Calculated properties

PbIn$_2$S$_4$ [Pnma] | r²SCAN+rVV10 | energy of the cheapest swap of two unlike atoms: 1.83 eV
YCdPSe [P3m1], elements: metals | r²SCAN+rVV10 | energy of the cheapest swap of two unlike atoms: 1.50 eV
Na$_2$InGaSe$_4$ [P2/m], elements: metals | HSE06 | energy of the cheapest swap of two unlike atoms: 0.68 eV
Rh$_2$Sn [Pnma] | r2SCAN | energy of the cheapest swap of two unlike atoms: 2.13 eV